Calculations on Y₂W₂Si₂C (space group No. 12) with r2SCAN yield an Y 4d contribution to N(E_F) in states per eV per Y atom of 0.27, a W 5d contribution to N(E_F) in states per eV per W atom of 0.46, a Si 3p contribution to N(E_F) in states per eV per Si atom of 0.070 and a C 2p contribution to N(E_F) in states per eV per C atom of 0.049.
With r2SCAN+rVV10, we obtain for a film of Ag(001) on Y₂Si₂O₇(110) an interfacial separation of 2.34 Å.
Experiment gives MnSi (P213) a saturation moment per atom of 0.2 μB (B20, spontaneous moment per Mn; helimagnetic in zero field). With r2SCAN, we obtain for B20 MnSi (space group P213) a net magnetic moment μ of 1.0 μB/atom.
With r2SCAN+rVV10, we obtain for Pb₃Si₅ (space group No. 121) an atomic volume of 27 Å³/atom.